Crystal	Space group	System	Functional	Remark	Result
Co<sub>2</sub>RhNi<sub>3</sub>Mg<sub>6</sub>	Immm	-	r²SCAN	-	wavenumber of the lowest-lying optical phonon at the Brillouin zone centre (negative if imaginary) 83.96 1/cm
MgCdHg2Se4	Pm	-	PET-MAD-S 1.6 (machine-learned potential)	-	wavenumber of the lowest-lying optical phonon at the Brillouin zone centre (negative if imaginary) 20.69 1/cm
RbI2	I4/mmm	-	HSE06	-	wavenumber of the lowest-lying optical phonon at the Brillouin zone centre (negative if imaginary) 13.77 1/cm
Co<sub>6</sub>ZrSi<sub>4</sub>	P-6m2	-	PET-OMat-S (machine-learned potential)	-	wavenumber of the lowest-lying optical phonon at the Brillouin zone centre (negative if imaginary) 122.5 1/cm
GeSn<sub>4</sub>C	Cm	-	r²SCAN	-	wavenumber of the lowest-lying optical phonon at the Brillouin zone centre (negative if imaginary) 39.71 1/cm
SrCaCuGa	Amm2	-	PET-OMat-S (machine-learned potential)	-	wavenumber of the lowest-lying optical phonon at the Brillouin zone centre (negative if imaginary) 86.21 1/cm
Li2AgZn	P4/mmm	at 6 GPa	SOGGA	-	wavenumber of the lowest-lying optical phonon at the Brillouin zone centre (negative if imaginary) 123.9 1/cm
KRbSrZn<sub>2</sub>Se<sub>4</sub>	Cm	-	r²SCAN	-	wavenumber of the lowest-lying optical phonon at the Brillouin zone centre (negative if imaginary) 49.20 1/cm; average ε<sub>∞</sub> 4.447; isotropically averaged refractive index n(λ → ∞) 2.109
SrRhFeB<sub>2</sub>	I-4m2	-	r²SCAN	doubtful: a missing or small moment may come from starting with too little spin, or none	wavenumber of the lowest-lying optical phonon at the Brillouin zone centre (negative if imaginary) 99.70 1/cm
In<sub>4</sub>GaP<sub>5</sub>	I-4	-4.5% uniaxial strain along [100]	PBEsol	-	wavenumber of the lowest-lying optical phonon at the Brillouin zone centre (negative if imaginary) 75.29 1/cm
MgNiPd<sub>2</sub>	P4/mmm	-	HSE06	-	wavenumber of the lowest-lying optical phonon at the Brillouin zone centre (negative if imaginary) 71.67 1/cm
HgZnSe<sub>2</sub>	Pmc2<sub>1</sub>	-	MACE-MPA-0 (machine-learned potential)	-	wavenumber of the lowest-lying optical phonon at the Brillouin zone centre (negative if imaginary) 23.85 1/cm